- Ti2CN (space group R-3m), dilute-limit Cu incorporation: DFT (r2SCAN) change of volume by one atom of Cu 9.8 Å³, excess of the heat at saturation over that from the element 0.00 eV